According to r2SCAN+rVV10, InAsSe (space group #62) has an E_f of -0.4 eV atom⁻¹.
According to r2SCAN+rVV10, CoV2S6 (space group C2/m) has an E_f of -0.7 eV atom⁻¹.
According to r2SCAN+rVV10, RbLa2AuS4 (space group #63) has an E_f of -1.9 eV atom⁻¹.
According to r2SCAN+D3(BJ), NbPtS2TeSe (space group #1) (P1 ordering, 60% unlike pairs) has an E_f of -0.7 eV atom⁻¹.